{"compound": "ScMn6Al6", "space_group": "Imm2", "method": "r2SCAN meta-GGA", "Sc 3d orbital occupancy per atom": 1.9, "occupied Sc 3d band centre relative to EF [eV]": -1.87, "Mn 3d orbital occupancy per atom": 5.7, "occupied Mn 3d band centre relative to EF [eV]": -2.74, "Al 3p orbital occupancy per atom": 2.4, "occupied Al 3p band centre relative to EF [eV]": -3.31}
{"compound": "YPt2Si2", "space_group": "I4/mmm", "method": "r2SCAN meta-GGA", "Si–Si nearest-neighbor distance [Å]": 2.33, "distance between the nearest platinum and silicon atoms [Å]": 2.45, "distance between the nearest yttrium and silicon atoms [Å]": 3.17}
{"compound": "SnGe7Si4", "space_group": "P1", "system": "+0.8% biaxial strain in the (001) plane", "method": "GGA-PBEsol", "remark": "without LO-TO splitting", "maximum zone-center phonon frequency (no LO-TO splitting) [1/cm]": 452}
{"compound": "ordered CsLaS0.5Se1.5", "space_group": "P3m1", "method": "OFR2", "V/N [Å³/atom]": 34}
{"compound": "V5Te4", "space_group": "C2/m", "system": "no spin", "method": "r2SCAN meta-GGA", "crystal density [g/cm³]": 6.78, "cohesive energy per atom [eV atom⁻¹]": 4.00, "DOS at the Fermi level [per eV per atom]": 0.964}
{"compound": "La4CoSn2", "space_group": "I4/mmm", "method": "r2SCAN meta-GGA", "V/N [Å³/atom]": 32}
{"compound": "Ba2GeBr6", "space_group": "P2_1/c", "method": "r2SCAN+rVV10", "effective hole mass along a direction tilted 6° from the c axis [m_e]": 1.3, "hole effective mass at 6 degrees from the direction perpendicular to the bc plane [m_e]": 2.2, "hole effective mass along b [m_e]": 2.5}
{"compound": "tungsten dioxydiiodide (WO2I2)", "space_group": "P4/mmm", "method": "r2SCAN+rVV10", "ρ × λ (worst axis) [×10⁻¹⁶ Ω m²]": 359}
{"compound": "C16H4Cl4N4", "space_group": "P-1", "system": "at 1 GPa", "method": "optB88-vdW", "computed lowest direct bandgap [eV]": 1.707}
{"compound": "molybdenum ferrite (Fe2MoO4)", "space_group": "C2/m", "system": "at 600 K", "method": "r2SCAN+U", "median mean free path Λ of thermal energy carriers [nm]": 39, "median vg of heat-carrying phonons [km s⁻¹]": 3.1, "median lifetime of heat-carrying phonons [ps]": 9.7}
{"compound": "Ru2Si", "space_group": "Cm", "method": "r2SCAN meta-GGA", "450 nm reflectance [%]": 55, "550 nm reflectance [%]": 54, "633 nm reflectance [%]": 59, "650 nm reflectance [%]": 60}
{"compound": "Na5MnO4", "space_group": "Pmn21", "method": "r2SCAN+U", "shear modulus μ [GPa]": 30.9, "E-modulus [GPa]": 78.9, "lateral contraction ratio ν": 0.28, "crystal density [g/cm³]": 2.91, "bulk modulus (K) [GPa]": 58.8, "universal elastic anisotropy (AU)": 0.20}
{"compound": "AgCuIn2S4", "space_group": "I-4", "method": "r2SCAN meta-GGA", "bulk/shear modulus ratio": 3.28, "longitudinal wave velocity [km s⁻¹]": 4.41, "speed of sound (transverse waves) [km s⁻¹]": 2.05, "mean sound speed [km s⁻¹]": 2.31, "T_Debye [K]": 243, "minimum lattice thermal conductivity κ_min [W/mK]": 0.59}
{"compound": "Ba2InO3Cl", "space_group": "P4/nmm", "system": "electrons", "method": "r2SCAN+SOC", "peak thermoelectric power factor per relaxation time at 300 K [×10¹⁰ W/(m K² s)]": 2.8, "peak thermoelectric power factor per relaxation time at 600 K [×10¹⁰ W/(m K² s)]": 8.9, "peak thermoelectric power factor per relaxation time at 900 K [×10¹⁰ W/(m K² s)]": 17}
{"compound": "Hf2TiInC", "space_group": "P4/mmm", "method": "r2SCAN meta-GGA", "ρ × λ (worst axis) [×10⁻¹⁶ Ω m²]": 19.3}
{"compound": "ScHfB4", "space_group": "P6/mmm", "method": "PBEsol+SOC", "temperature coefficient of resistance (TCR) at 300 K [% per K]": 0.54, "volume resistivity at 77 K [micro-ohm cm]": 0.32, "ρ_wire (8 nm, 300 K, best of three axes) [micro-ohm cm]": 18, "current-weighted carrier mean free path ℓ (300 K) [nm]": 19, "transport relaxation time τtr (Drude model, 300 K) [fs]": 24, "electronic heat conductivity λe at 300 K by the Wiedemann–Franz–Lorenz law [W/mK]": 110}